First-principles data

When Ga5N2PSb2 (space group No. 160) (external pressure of 5 GPa) is calculated with PBEsol, the calculated band gap is 0.0 eV.
When TiK2PoO6 (space group No. 225) is calculated with SCAN, the calculated band gap is 0.2 eV.
We ran HSE06 on ordered K0.5Na0.5S2 (space group No. 122) and found that its calculated band gap is 3.1 eV.
We ran HSEsol+SOC on NiIr8 (space group No. 139) (uniaxial [100] strain of +0.75%) and found that its calculated band gap is 0.0 eV.
We ran WC on PbHf4C2As (space group No. 187) and found that its calculated band gap is 0.0 eV.
When ordered SnTe0.25Se0.75 (space group No. 6) is calculated with r²SCAN+rVV10, the calculated band gap is 0.0 eV.
We ran r2SCAN on Ga9Zn2Ca3 (space group No. 71) and found that its calculated band gap is 0.0 eV.
We ran rev-vdW-DF2 on B2PSb (space group No. 160) and found that its calculated band gap is 0.3 eV.